First-principles data

Formula; Space group; Case; Functional; Remark; net magnetic moment μ [μB per atom]
SnI2Cl4; C222; -; PBE; -; 0.00
MgSiF6; P312; -; r²SCAN; -; 0.00
Ni2Mn3O8; C2/m; -; HSE06; -; 0.38
Th2Se5; Pbcn; -; r²SCAN; -; 0.00
SrZnTl; P63/mmc; -; r²SCAN; -; 0.00
NiAs-type MnSe; P63/mmc; -; PBE; -; 0.00
NaYS2; R-3m; -; r²SCAN; -; 0.00
HfNi4Sn; F-43m; -; r²SCAN; the magnetic order is undecided; 0.07
NaCaP; P-62m; -; r²SCAN+rVV10; -; 0.00
RbPd2Bi2; I4/mmm; -; r²SCAN+rVV10; -; 0.00
Cu3Mn5O12; Im-3; -; r²SCAN+U; -; 0.70
K2Cd(N3)4; P-4; -; r²SCAN; -; 0.00
HgCdPCl2; C2/m; -; r²SCAN; -; 0.00
W4MnB5; Cmcm; -; r²SCAN; the magnetic order is undecided; 0.24
LiPrBr2; P63/mmc; -; r²SCAN+rVV10; 4f moments left out; 0.00
VSb2; I4/mcm; at the lattice parameters of TiSb2; LDA; -; 0.00